crystal & symmetry & functional & remark & result \\
\hline
Ca$_{2}$Ga$_{2}$O$_{2}$Se$_{3}$ & P$\bar{3}$m1 & r²SCAN+rVV10 & may be too low, without LO-TO splitting & ω$_{max}$ 759 cm-1 \\
beryllium diphosphide (BeP$_{2}$) & C2/c & r2SCAN & - & ω$_{max}$ 675 cm-1; average phonon frequency ⟨ω⟩ 399 cm-1; first-moment Debye temperature 766 K; maximum phonon gap width Δω$_{max}$ 52 cm-1; energy of zero-point lattice vibrations 74.3 meV atom⁻¹; specific isochoric heat capacity c$_{v}$ at T = 298 K 0.766 kJ/(kg K) \\